Calculated properties

| Crystal | Space group | Theory | Remark | Result |
|---|---|---|---|---|
| Sr3AsClBr2 | P4/mmm | HSE | - | cell volume V (Z = 1) 239.6 Å³ |
| trigonal Al2C4Mo3Ta3 | P-3m1 | PET-OMat-S (machine-learned potential) | - | unit cell volume 155.4 Å³; number of formula units Z 1 |
| orthorhombic C3Si12Sn | Fmm2 | r²SCAN | - | unit-cell volume 1056 Å³; number of formula units Z 4 |
| monoclinic Be2Cs2PtSe4 | C2/m | r²SCAN | - | unit cell volume (18 atoms) 464.4 Å³ |
| monoclinic Sc2Te4Zr | C2/m | r²SCAN | - | conventional cell volume (14 atoms) 401.7 Å³; volume per atom 28.69 Å³ |
| monoclinic BaLa2Si4SrZn4 | C2/m | r²SCAN+SOC | - | cell volume 574.6 Å³; number of formula units Z 2; volume per atom 23.94 Å³ |
| Ga2MoSe6 | P1 | r²SCAN+rVV10 | - | cell volume (72 atoms) 1770 Å³; volume per atom 24.58 Å³ |
| triclinic AlH5C6OCl2 | P-1 | r²SCAN+rVV10 | - | unit-cell volume (30 atoms) 377.1 Å³ |
| cubic ordered HgS0.25Te0.75 | P-43m | r²SCAN+D3(BJ) | - | conventional cell volume 260.4 Å³; number of atoms in the cell 8 |
| rhombohedral Pb6STe6Zn | R3m | MACE-MPA-0 (machine-learned potential) | - | cell volume V (hexagonal axes, Z = 3) 1373 Å³; volume per atom 32.68 Å³ |
| Ru2TiAl | P4/mmm | r²SCAN | - | unit cell volume 55.32 Å³; number of atoms in the cell 4 |
| orthorhombic MnV | Imma | GGA-PBEsol | - | conventional cell volume 91.66 Å³; number of formula units Z 4; volume per atom 11.46 Å³ |
| tetragonal Bi2CaMg | P4/nmm | optPBE-vdW | - | volume of the unit cell (8 atoms) 242.9 Å³ |
| orthorhombic OPb | Pnma | DFT-LDA | doubtful | volume of the unit cell (8 atoms) 141.9 Å³ |
| tetragonal AsFeLi | P4/nmm | GGA-PBE | - | unit cell volume (Z = 2) 88.50 Å³ |
| hexagonal InO3Tb | P63cm | revTPSS | - | unit cell volume 426.9 Å³; number of atoms in the cell 30 |
| Sn3SiC4 | P-43m | GGA-PBEsol | - | unit cell volume 114.6 Å³; number of formula units Z 1; volume per atom 14.33 Å³ |
| cubic ordered AlAs0.25P0.75 | P-43m | GFN1-xTB (tight binding) | - | cell volume (8 atoms) 171.3 Å³ |
| monoclinic N3Sc2Ti2 | C2/m | GGA-PBEsol | - | cell volume V (14 atoms) 162.5 Å³; volume per atom 11.61 Å³ |
| monoclinic ordered Sn0.125Ge0.875 | Cm | GFN1-xTB (tight binding) | - | unit cell volume 402.8 Å³; number of atoms in the cell 16 |
| Cu2MgSiSe4 | Pmn21 | GGA-PBE | - | unit cell volume 361.4 Å³; number of formula units Z 2; volume per atom 22.59 Å³ |
| cubic BCo3Nb3 | Fd-3m | GGA-PBE | - | cell volume V 1505 Å³; number of atoms in the cell 112 |
| hexagonal CoSn8 | P-62m | AM05 | - | unit cell volume (9 atoms) 218.9 Å³ |
| monoclinic Ag2In4La3 | C2/m | r²SCAN | - | volume of the conventional unit cell 489.4 Å³; number of atoms in the cell 18 |